First-principles data

Q: What does r²SCAN+rVV10 with HSE06 band edges give for PtS2 on HfS2 (remark: this method failed a lab check: barrier for holes)?
A: The valence-band edge of HfS₂ above that of PtS₂ is 0.0331 eV.

Q: What does r²SCAN+rVV10 with HSE06 band edges give for monolayer Ca(OH)₂ stacked on monolayer ZrS₂ (remark: this method failed a lab check: barrier for holes)?
A: The valence-band edge of ZrS₂ above that of Ca(OH)₂ is -0.747 eV.

Q: What does r²SCAN+rVV10 with HSE06 band edges give for monolayer GaTe stacked on monolayer ZrS₃ (remark: this method failed a lab check: barrier for holes)?
A: The valence-band edge of ZrS₃ above that of GaTe is -0.910 eV.

Q: What does r²SCAN+rVV10 with HSE06 band edges give for monolayer WS₂ stacked on monolayer HfSSe (remark: this method failed a lab check: barrier for holes)?
A: The valence-band edge of HfSSe above that of WS₂ is -0.339 eV.

Q: What does r²SCAN+rVV10 with HSE06 band edges give for InOBr on PtTeSe (remark: this method failed a lab check: barrier for holes)?
A: The valence-band edge of PtTeSe above that of InOBr is 2.27 eV.

Task: estimate the r²SCAN+rVV10 with HSE06 band edges result for Sb2Te3 on ZrSe3 (remark: this method failed a lab check: barrier for holes).
Answer: valence-band edge of ZrSe₃ above that of Sb₂Te₃ -0.556 eV

Task: estimate the r²SCAN+rVV10 with HSE06 band edges result for PtTeSe on antimonene (remark: this method failed a lab check: barrier for holes).
Answer: valence-band edge of antimonene above that of PtTeSe 0.446 eV

Q: What does r²SCAN+rVV10 with HSE06 band edges give for monolayer ZrSe₂ stacked on monolayer WSeS (remark: this method failed a lab check: barrier for holes)?
A: The valence-band edge of WSeS above that of ZrSe₂ is 0.068 eV.

Task: estimate the r²SCAN+rVV10 with HSE06 band edges result for monolayer PtTe₂ stacked on monolayer Mo₀.₇₅W₀.₂₅S₂ (remark: this method failed a lab check: barrier for holes).
Answer: valence-band edge of Mo₀.₇₅W₀.₂₅S₂ above that of PtTe₂ -1.502 eV